formula, symmetry, method, result
rock-salt SrO, Fm-3m, PBE, unit cell volume (8 atoms) 141.3 Å³
TaSi4, "C222, #21", r²SCAN, cell volume V (Z = 6) 445.8 Å³; volume per atom 14.86 Å³
LaSiTe3, "P-31m, #162", rev-vdW-DF2, volume of the unit cell 359.9 Å³; number of atoms in the cell 10
Pd3AuSn2, P-3m1, MS0, unit cell volume 100.9 Å³; number of formula units Z 1